HSE run on Ca2GeTe3 [Immm] finished: volume of the conventional unit cell = 368.3 Å³, number of formula units Z = 2
HSE run on Fe4PtMn [Cmmm] finished: cell volume (Z = 2) = 163.5 Å³, volume per atom = 13.62 Å³